DFT results

compound  symmetry  theory  computed band-gap energy [eV]
rhombohedral K2YHf2O2N3  #166  hybrid DFT (HSE06)  3.05
Ge4SeS3  P-1  hybrid DFT (HSE06)  1.63
monoclinic Na2MgZrS4 (sodium magnesium zirconium sulfide)  #10  hybrid DFT (HSE06)  1.99
tetragonal ZrSi5C6  #115  DFT (r2SCAN)  0.80